| Crystal | Symmetry | Functional | Mean Bader effective charge QB of Ca [e] | Mean Bader effective charge QB of Au [e] | Mean Bader effective charge QB of Sn [e] |
|---|---|---|---|---|---|
| Ca4Au3Sn | R-3m | r2SCAN | 1.38 | -1.36 | -1.44 |